tetragonal Y₄N₃ in No. 139 by HSE06 => volume of the conventional unit cell 235.7 Å³, number of atoms in the cell 14
Ba3Ca2O5 in P1 by r2SCAN => volume of the conventional unit cell (80 atoms) 1491 Å³
monoclinic Sc₂MoAl₂Ga in No. 12 by r2SCAN => volume of the conventional unit cell (Z = 2) 213.7 Å³
monoclinic Pb₄AsSbBr₂ in No. 10 by N12-SX => volume of the conventional unit cell (8 atoms) 262.2 Å³
triclinic Y₁₆Mo₁₅O₄₆(SO₂) in No. 1 by r2SCAN+U => volume of the conventional unit cell 997.6 Å³, number of formula units Z 1, volume per atom 12.47 Å³
TmSb in Fm-3m by r2SCAN+rVV10 => volume of the conventional unit cell 225.0 Å³, number of atoms in the cell 8, volume per atom 28.13 Å³
monoclinic Tc₆CoIr₃ in No. 11 by r2SCAN => volume of the conventional unit cell (Z = 2) 275.0 Å³
orthorhombic Ni₃Au in No. 44 by PBEsol => volume of the conventional unit cell (Z = 2) 97.46 Å³, volume per atom 12.18 Å³
beta-W-type Nb₃In by r2SCAN => volume of the conventional unit cell (8 atoms) 149.4 Å³, volume per atom 18.68 Å³
CdSnZn2Te4 in I-4 by LDA => volume of the conventional unit cell 507.4 Å³, number of formula units Z 2
cubic Laves phase GdAl₂ by B3LYP => volume of the conventional unit cell (24 atoms) 506.2 Å³, volume per atom 21.09 Å³
Zn6SeS2Te3 in P31m by PET-OMat-S (machine-learned potential) => volume of the conventional unit cell 304.6 Å³, number of formula units Z 1
tetragonal Zr₅O₃ in No. 139 by r2SCAN => volume of the conventional unit cell (16 atoms) 237.8 Å³, volume per atom 14.86 Å³
arsenopyrite-type FeAsTe by r2SCAN => volume of the conventional unit cell 215.0 Å³, number of formula units Z 4
orthorhombic Ga₂AlSb₃ in No. 25 by PBEsol => volume of the conventional unit cell 345.0 Å³, number of formula units Z 2, volume per atom 28.75 Å³
monoclinic C₁₀H₁₀N₄NiS₄ in No. 15 by r2SCAN+rVV10 => volume of the conventional unit cell (Z = 4) 1423 Å³